Computed values

MACE-MPA-0 (machine-learned potential) gives Zn3V2O8 in Cmce a cell volume (Z = 4) of 613.1 Å³.
SevenNet-l3i5 (machine-learned potential) predicts that Ruddlesden–Popper Sr3Ru2O7 in I4/mmm, no. 139 has a cell volume (Z = 2) of 326.0 Å³.
BLYP gives cubic Ag2O in Pn-3m, no. 224 a cell volume (Z = 2) of 119.5 Å³.
r²SCAN+D3(BJ)-ATM gives TaTiMo2 in Cmmm, no. 65 a cell volume (8 atoms) of 129.2 Å³ and a volume per atom of 16.15 Å³.
r²SCAN+U gives CaMnO2 in P21/m, no. 11 a cell volume (Z = 4) of 197.0 Å³.
rev-vdW-DF2 gives Mo5SSe4Te5 in P3m1 a cell volume of 337.3 Å³, a number of formula units Z of 1 and a volume per atom of 22.49 Å³.
GGA-PBEsol gives Zn3GeS4 in Pmm2 a cell volume (Z = 1) of 168.2 Å³.
MACE-MPA-0 (machine-learned potential) predicts that AuSn2 in C2/c, no. 15 has a cell volume (12 atoms) of 294.1 Å³.